Calculated properties

| formula | method | shortest nearest-neighbor distance across the interface [Å] |
|---|---|---|
| Pnma SrSnO3(001) on F-43m CdTe(110) | r²SCAN+rVV10 | 2.19 |